Simulation summary

compound & space group & case & theory & remark & result \\
\hline
Fe$_3$P$_4$Pd & No. 6 & - & r2SCAN & - & density of states at the Fermi level 0.17 per eV per atom \\
ScInN2 & Pna21 & - & derived from a search for surface states (r2SCAN) & may differ on a face or cut of like energy & bulk bandgap retention at the surface with a semilocal functional 67 % \\
I4/m Zr$_5$Te$_4$(100)/P-4m2 Ga$_2$AsP(100) [zincblende (110)] & - & - & r2SCAN+rVV10 & - & shortest interatomic distance across the interface 2.68 Å; interface dipole potential -0.64 eV \\
CoPt$_2$Ti$_3$ & No. 123 & - & r2SCAN & - & V$_{zz}$(Co) 3.44 ×10²¹ V/m²; electric field gradient asymmetry η at the cobalt nucleus 0.00; Co NQCC (absolute value) 35.0 MHz; max. NQR freq. (Co) 7.50 MHz \\
Cu$_{0.375}$Zn$_{0.625}$O & No. 186 & configurationally random alloy & r2SCAN & - & average magnitude of the local Cu spin moment (atomic spheres) 0.64 μB; average magnitude of the local O spin moment (atomic spheres) 0.13 μB \\
CaCrLaO$_6$W & No. 7 & - & r2SCAN+U & - & average Bader volume of Ca 11.6 Å3; average Bader volume of La 17.2 Å3; average Bader volume of Cr 7.5 Å3; average Bader volume of W 10.7 Å3; average Bader volume of O 12.2 Å3 \\
As$_4$EuSr$_2$ & No. 43 & - & r2SCAN & - & mass per unit volume 5.32 g/cm³; decomposition energy ΔE$_d$ (compound minus competing phases) 8 meV/atom; cohesive energy of the solid 3.63 eV/atom; density of states at the Fermi energy 0.12 per eV per atom \\
Ag$_5$Zr$_4$ & No. 139 & - & r2SCAN & - & imaginary part of the dielectric constant due to interband transitions at 0.5 eV 60; imaginary part of the dielectric constant due to interband transitions at 0.75 eV 51; imaginary part of the dielectric constant due to interband transitions at 1 eV 38; imaginary part of the dielectric constant due to interband transitions at 1.25 eV 33; imaginary part of the dielectric constant due to interband transitions at 1.5 eV 26; imaginary part of the dielectric constant due to interband transitions at 2 eV 24 \\
FeNb$_3$ & No. 123 & - & r2SCAN & - & mass per unit volume 8.494 g/cm³; ⟨d$_{NN}$⟩ 2.770 Å; length of lattice vector a 4.487 Å; length of lattice vector c 3.248 Å; mean bond length between the Fe site and its 8 nearest neighbours 2.770 Å \\
AlNb$_6$Rh & No. 200 & - & r2SCAN & - & G 86.7 GPa; Young's modulus E 226 GPa; Poisson ratio 0.30; mass per unit volume 8.30 g/cm³; bulk modulus (K) 190 GPa; universal anisotropy index (5G_V/G$_R$ + K$_V$/K$_R$ − 6) 0.31 \\
Ti4Co3Ir & R-3m & - & r2SCAN & - & volume magnetization μ$_{0M}$ 0.38 T; P(E$_F$) 72 % \\
lead(II) selenide & No. 186 & - & r2SCAN+rVV10 & - & valence-band separation E$_{v1}$ − E$_{v2}$ 1.43 eV \\
C6H15NO8 & P21 & - & r2SCAN+rVV10 and r2SCAN & - & electron Fröhlich coupling constant 9.50; hole Fröhlich coupling constant 12.2; mean LO phonon frequency ω$_{LO}$ 66 meV \\
europous carbonate & No. 62 & - & r2SCAN & - & one-dimensional r.m.s. amplitude of vibration of europium atoms at 0 K 0.036 Å; one-dimensional r.m.s. amplitude of vibration of carbon atoms at 0 K 0.052 Å; one-dimensional r.m.s. amplitude of vibration of oxygen atoms at 0 K 0.064 Å \\
Cu$_2$MgO$_4$ & No. 160 & at 300 K & r2SCAN & - & phononic part of the thermal conductivity for heat flow along the crystallographic a axis 14 W/m·K; LTC along the b-axis 14 W/m·K; κ$_L$,c 12 W/m·K \\
TiFeCoSi & P4222 & - & PBEsol+DMFT & - & highest long-lived on-site d-electron moment in the paramagnetic (PM) phase 0.308 μB; largest unscreened (instantaneous) d-shell local moment 1.668 μB; quasi-particle mass in units of the bare band mass 1.492 \\